According to HSE06 hybrid DFT, NiAgYF₆ (space group P3̄1c) has a computed band gap of 4.84 eV.